Crystal, Symmetry, Method, Result
orthorhombic In6PSb5, C222, PET-MAD-S 1.6+D3(BJ) (machine-learned potential), cell volume (24 atoms) 784.9 Å³
tetragonal Mg32Pt17, P-4m2, r2SCAN, unit-cell volume (49 atoms) 868.8 Å³
tetragonal Cs2ZnGeSe4, I-42m, HSE06+D3, unit cell volume 467.5 Å³; number of atoms in the cell 16; volume per atom 29.22 Å³
trigonal La2Ir6Zn, P-3m1, PET-OMAD-S (machine-learned potential), volume of the conventional unit cell 163.8 Å³; number of formula units Z 1
FeHfCl6, R-3, r2SCAN+rVV10, cell volume V (hexagonal axes) 548.2 Å³; number of atoms in the cell 24
Sn3Si3Bi, P-3m1, r2SCAN, unit-cell volume 386.5 Å³; number of atoms in the cell 14
trigonal tungsten disulfide, P31m, r2SCAN+rVV10, cell volume V 166.7 Å³; number of formula units Z 3
tetragonal Ca2Pt4As2P, I-4m2, r2SCAN, unit cell volume 340.2 Å³; number of atoms in the cell 18; volume per atom 18.90 Å³
Ba3Mn2As2Te2, R-3m, r2SCAN+rVV10, cell volume (hexagonal axes) 875.9 Å³; number of formula units Z 3
beta-divanadium nitride, P-31m, MACE-MPA-0 (machine-learned potential), volume of the conventional unit cell (9 atoms) 95.21 Å³
Zr3TiN4, Pmm2, r2SCAN+D3(BJ)-ATM, unit cell volume 91.03 Å³; number of formula units Z 1
monoclinic ordered Ta1.5Nb0.5Ru, C2/m, PBEsol, volume of the unit cell (24 atoms) 389.2 Å³
orthorhombic BaCo2Sb2, Fmmm, PBEsol, cell volume V (Z = 4) 440.0 Å³; volume per atom 22.00 Å³
Ag2VPO6, C2/m, HSE06, cell volume (40 atoms) 504.2 Å³; volume per atom 12.60 Å³
monoclinic ordered In0.5Ga0.25Al0.25As, Cm, SevenNet-0 (machine-learned potential), volume of the conventional unit cell (16 atoms) 426.4 Å³; volume per atom 26.65 Å³
monoclinic CsTiTe2, C2/c, r2SCAN, unit-cell volume (Z = 4) 684.9 Å³
hexagonal Hf2Nb3Ru, P6_3/mmc, r2SCAN, volume of the conventional unit cell 226.9 Å³; number of atoms in the cell 12; volume per atom 18.91 Å³
monoclinic hydrogen trititanate, C2/m, r2SCAN0, unit cell volume 551.0 Å³; number of atoms in the cell 48; volume per atom 11.48 Å³
tetragonal BaMnSb2, I4/mmm, PBE, unit cell volume (16 atoms) 491.5 Å³
romarchite (tin monoxide), -, LDA, unit-cell volume 66.07 Å³; number of atoms in the cell 4; volume per atom 16.52 Å³
orthorhombic MnFe5B3, Cmcm, r2SCAN, volume of the conventional unit cell 338.8 Å³; number of atoms in the cell 36
BeZnGe2As4, I-4, PET-MAD-S 1.6 (machine-learned potential), unit cell volume (16 atoms) 339.7 Å³
triclinic C14H10B2Cl4O4, P-1, rVV10, volume of the unit cell (34 atoms) 399.6 Å³
monoclinic ordered In0.5Ga0.5VO4, C2/m, r2SCAN, volume of the conventional unit cell 300.6 Å³; number of atoms in the cell 24